First-principles data

Q: What does PBEsol+DMFT give for the vanadium palladium nickel germanide VPdNi2Ge2 in P4mm (at 15 GPa)?
A: The electronic specific-heat coefficient γ is 24.108 mJ/(mol K²).

Q: What does r2SCAN+rVV10 give for amorphous silicon boron oxynitride (Si0.9B0.1O1.3N0.433) (remark: a learned potential made the glass)?
A: The vibrational entropy at 300 K is 1.52 k_B per atom and the energy of zero-point motion is 109 meV/atom.

Task: estimate the r2SCAN meta-GGA result for CrBaTeO6 in C2.
Answer: entropy of lattice vibrations at 50 K 18.9 J/(mol K), entropy of lattice vibrations at 100 K 54.0 J/(mol K), entropy of lattice vibrations at 200 K 122.4 J/(mol K), entropy of lattice vibrations at 298 K 180.9 J/(mol K), entropy of lattice vibrations at 600 K 313.2 J/(mol K) and entropy of lattice vibrations at 1000 K 422.1 J/(mol K)

Q: What does r2SCAN meta-GGA give for the Nb-Al compound Nb5Al in Cmmm?
A: The hull distance is 43 meV/atom, the cohesive energy (E_coh) is 6.09 eV/atom, the DOS at E_F is 0.84 per eV per atom, the band value of the electronic specific heat coefficient is 11.94 mJ/(mol K²) and the volumetric mass density is 7.71 g cm⁻³.

Q: What does r2SCAN meta-GGA give for the Ru-Cu-Zn compound RuCuZn6 in Cmmm?
A: The hull distance is 67 meV/atom, the cohesive energy (E_coh) is 2.46 eV/atom, the DOS at E_F is 0.38 per eV per atom, the band value of the electronic specific heat coefficient is 7.20 mJ/(mol K²) and the volumetric mass density is 8.62 g cm⁻³.

Q: What does r2SCAN+rVV10 give for amorphous aluminum hafnium oxynitride (Al0.83Hf0.17O0.744N0.561) (remark: a learned potential made the glass)?
A: The vibrational entropy at 300 K is 1.68 k_B per atom and the energy of zero-point motion is 88.1 meV/atom.

Q: What does r2SCAN meta-GGA give for the Ni-Pt compound Ni7Pt5 in P2?
A: The hull distance is 23 meV/atom, the cohesive energy (E_coh) is 5.18 eV/atom, the DOS at E_F is 0.78 per eV per atom, the band value of the electronic specific heat coefficient is 22.2 mJ/(mol K²), the volumetric mass density is 14.91 g cm⁻³ and the formation energy E_f calculated with spin–orbit coupling (SOC) is -0.089 eV/atom.

Task: estimate the r2SCAN meta-GGA result for the platinum tin antimonide Pt2SnSb in Pmma.
Answer: hull distance 11 meV/atom, cohesive energy (E_coh) 4.81 eV/atom, DOS at E_F 0.43 per eV per atom, band value of the electronic specific heat coefficient 4.04 mJ/(mol K²), volumetric mass density 12.74 g cm⁻³ and formation energy E_f calculated with spin–orbit coupling (SOC) -0.479 eV/atom

Q: What does PBEsol+DMFT give for 1T-VS2?
A: The electronic specific-heat coefficient γ is 10.317 mJ/(mol K²).

Q: What does r2SCAN meta-GGA give for the Mn-Pt-Cu compound MnPtCu4 in C2/m?
A: The hull distance is 95 meV/atom, the cohesive energy (E_coh) is 4.24 eV/atom, the DOS at E_F is 0.34 per eV per atom, the band value of the electronic specific heat coefficient is 4.80 mJ/(mol K²), the volumetric mass density is 10.97 g cm⁻³ and the formation energy E_f calculated with spin–orbit coupling (SOC) is -0.151 eV/atom.

Q: What does DFT (PBEsol) give for Pd2SO in Fmmm?
A: The average linear thermal expansion coefficient at 300 K is 4.847 ×10⁻⁶ K⁻¹, the Grüneisen parameter at 300 K is 0.758, the C_p(300 K) is 85.00 J/(mol K) and the entropy at 298.15 K is 102.08 J/(mol K).

Q: What does r2SCAN meta-GGA give for the hafnium molybdenum antimonide Hf2MoSb in P4/mmm?
A: The hull distance is 80 meV/atom, the cohesive energy (E_coh) is 5.56 eV/atom, the DOS at E_F is 0.55 per eV per atom, the band value of the electronic specific heat coefficient is 5.16 mJ/(mol K²), the volumetric mass density is 12.04 g cm⁻³ and the formation energy E_f calculated with spin–orbit coupling (SOC) is -0.341 eV/atom.